Calculated properties

Hf2PdZn16 (space group R3m) was studied in r2SCAN, where its n(Hf 5d) per atom summed over filled states equals 3.8, its band center ε_5d − EF of occupied Hf states equals -2.06 eV, its n(Pd 4d) per atom summed over filled states equals 9.5, its band center ε_4d − EF of occupied Pd states equals -3.33 eV, its n(Zn 3d) per atom summed over filled states equals 10 and its band center ε_3d − EF of occupied Zn states equals -7.88 eV. Within r2SCAN, NaScS2 (space group R-3m) is found to have a n(Sc 3d) per atom summed over filled states of 1.6, a n(S 3p) per atom summed over filled states of 5.0 and a mean energy of the filled sulfur 3p states measured from the valence band edge of -1.97 eV. La6FeAs2 (space group P-62m) was studied in r²SCAN+rVV10, where its n(As 4s) per atom summed over filled states equals 1.5, its band center ε_4s − EF of occupied As states equals -10.76 eV, its n(As 4p) per atom summed over filled states equals 3.7 and its band center ε_4p − EF of occupied As states equals -2.93 eV. Within r2SCAN, K2BiSi3O9 (space group R3) is found to have a n(K 3p) per atom summed over filled states of 6.0, a mean energy of the filled potassium 3p states measured from the valence band edge of -12.36 eV, a n(Bi 6s) per atom summed over filled states of 1.4, a mean energy of the filled bismuth 6s states measured from the valence band edge of -8.75 eV, a n(Bi 6p) per atom summed over filled states of 1.2 and a mean energy of the filled bismuth 6p states measured from the valence band edge of -5.11 eV. Within r2SCAN, Nb2MoMn (space group Fm-3m) is found to have a n(Nb 4d) per atom summed over filled states of 4.2, a band center ε_4d − EF of occupied Nb states of -2.35 eV, a n(Mo 4d) per atom summed over filled states of 5.4, a band center ε_4d − EF of occupied Mo states of -2.22 eV, a n(Mn 3d) per atom summed over filled states of 5.8 and a band center ε_3d − EF of occupied Mn states of -1.84 eV. Within r²SCAN+rVV10, C8H8OS2 (space group P-1) is found to have a n(S 3p) per atom summed over filled states of 3.8 and a mean energy of the filled sulfur 3p states measured from the valence band edge of -3.90 eV. Sr2Pd5P2 (space group P4/mmm) was studied in r2SCAN, where its n(Pd 4d) per atom summed over filled states equals 9.4, its band center ε_4d − EF of occupied Pd states equals -2.92 eV, its n(P 3p) per atom summed over filled states equals 3.8 and its band center ε_3p − EF of occupied P states equals -4.24 eV. Within r²SCAN+rVV10, La4Ag5Sb7 (space group I-42m) is found to have a n(La 5d) per atom summed over filled states of 2.2, a band center ε_5d − EF of occupied La states of -2.53 eV, a n(La 4f) per atom summed over filled states of 0.2, a band center ε_4f − EF of occupied La states of -1.52 eV, a n(Ag 4d) per atom summed over filled states of 9.8 and a band center ε_4d − EF of occupied Ag states of -4.92 eV.